Simulation summary

HSE06 hybrid DFT gives the (11-2) surface of KGaCr2O8 in C2/m (ending in O over O and 2 O, from the bulk band edges) a surface electron affinity (EA) of 5.19 eV.

DFT (PBEsol) gives an ultrathin sheet of Mo2Te2SeS (remark: doubtful) an electron affinity (EA) of 3.84 eV.

HSE06 hybrid DFT gives the (01-15) surface of AuInO2 in R-3m (ending in half a plane of Au over O, from the bulk band edges) a surface electron affinity (EA) of 4.34 eV.

r2SCAN meta-GGA predicts that the monoclinic LaAl3O6 (110) surface in C2/c, monoclinic (terminated by O over LaAlO2, from the bulk band edges) has a surface electron affinity (EA) of 3.65 eV.

r2SCAN meta-GGA gives the orthorhombic Zn3WN4 (010) surface in Pmn2_1, orthorhombic (terminated by Zn2N2 over ZnWN, from the bulk band edges) a surface electron affinity (EA) of 2.72 eV.

DFT-LDA predicts that the (110) surface of PbSn2SSe2 in I4/mmm (14.8 Å film) has a surface electron affinity (EA) of 4.04 eV.

HSE06 hybrid DFT predicts that the triclinic KNaCuSi4O10 (001) surface in P-1, triclinic (terminated by 2 O over NaCu, from the bulk band edges) has a surface electron affinity (EA) of 3.31 eV.

r2SCAN meta-GGA gives the tetragonal LaZnSbO (101) surface in P4/nmm, tetragonal (terminated by La over ZnO, from the bulk band edges) a surface electron affinity (EA) of 2.57 eV.

r2SCAN+U predicts that the cubic Ba2CoWO6 (100) surface in Fm-3m, cubic (terminated by a half-occupied layer of Ba over O, from the bulk band edges) has a surface electron affinity (EA) of 0.78 eV.

r2SCAN+U gives the (100) surface of Sr2Co(PO4)2 in P21/c (ending in half a plane of Sr2O2 over PO, from the bulk band edges) a surface electron affinity (EA) of 1.44 eV.

r2SCAN+U predicts that the orthorhombic MnCrO4 (112) surface in Cmcm, orthorhombic (terminated by O over O, from the bulk band edges) has a surface electron affinity (EA) of 5.90 eV.

MS1 gives the cubic Fr2PdH6 (110) surface in Fm-3m, cubic (9.6 Å film) a surface electron affinity (EA) of 1.30 eV.

HSE06 hybrid DFT predicts that the rhombohedral VSiF6 (11-20) surface in R-3, rhombohedral (terminated by F over F and F, from the bulk band edges) has a surface electron affinity (EA) of 1.56 eV.

r2SCAN+rVV10 predicts that the hexagonal RbYTe2 (10-11) surface in P6_3/mmc, hexagonal (terminated by a half-occupied layer of Y over Rb, from the bulk band edges) has a surface electron affinity (EA) of 2.17 eV.

HSE06 hybrid DFT predicts that the monoclinic Zn(N3)2 (001) surface in P2_1/c, monoclinic (terminated by N over N, N (out of 3 N), N, 2 N (out of 3 N), Zn and N, from the bulk band edges) has a surface electron affinity (EA) of 2.98 eV.

HSE06 hybrid DFT gives the (101) surface of MgNi2O4 in I41/a (ending in 2 O over 3 Ni, from the bulk band edges) a surface electron affinity (EA) of 5.57 eV.